Rb3FeO3 [C2/m] by r2SCAN + spin-orbit coupling → MAE/V 0.019 MJ/m³, magneto-crystalline anisotropy energy E_MCA 0.016 meV per magnetic atom
tetragonal iron cobalt gold nitride (FeCo2AuN) [No. 123] by r2SCAN + spin-orbit coupling → MAE/V 1.49 MJ/m³, magneto-crystalline anisotropy energy E_MCA 0.18 meV per magnetic atom, anisotropy field 3.0 T, magnetic hardness parameter 1.10, theoretical maximum energy product 305 kJ/m³, spin magnetization 1.24 T
monoclinic Bi2MnSe4 (manganese bismuth selenide) [No. 12] by r2SCAN + spin-orbit coupling → MAE/V 0.031 MJ/m³, magneto-crystalline anisotropy energy E_MCA 0.036 meV per magnetic atom
tetragonal Fe-Co compound FeCo2 [No. 123] by r2SCAN + spin-orbit coupling → MAE/V -0.60 MJ/m³, magneto-crystalline anisotropy energy E_MCA -0.042 meV per magnetic atom, spin magnetization 2.29 T